formula & symmetry & system & functional & result \\
\hline
Bi2Te & P-3m1, no. 164 & wavelength: 250, thickness: 10 & PBEsol & planar-surface α_s 24 %; daylight transmittance at a film thickness of 10 nm 12 %; photon-energy span of the hyperbolic band 0.00 eV; polarization-dependent reflectance difference (250 nm) 14 points \\
Ti5Al2C3 MAX phase & - & - & r2SCAN & planar-surface α_s 49 %; quasi-static Q_LSPR (−ε_1/ε_2) at 633 nm 0.00; reflectivity R(λ = 633 nm) 46 %; daylight transmittance at a film thickness of 10 nm 27 %; polarization-dependent reflectance difference (633 nm) 12 points \\
MnP-type PdSi & Pnma & - & r2SCAN & planar-surface α_s 45 %; quasi-static Q_LSPR (−ε_1/ε_2) at 633 nm 0.00; reflectivity R(λ = 633 nm) 47 %; daylight transmittance at a film thickness of 10 nm 25 %; polarization-dependent reflectance difference (633 nm) 8 points; average interband ε_2 from 800 to 2500 nm 17.6 \\
PdCd & P4/mmm & - & r2SCAN & planar-surface α_s 32 %; quasi-static Q_LSPR (−ε_1/ε_2) at 633 nm 0.63; reflectivity R(λ = 633 nm) 61 %; daylight transmittance at a film thickness of 10 nm 39 %; polarization-dependent reflectance difference (633 nm) 18 points; second-highest principal plasma energy divided by the highest 0.73 \\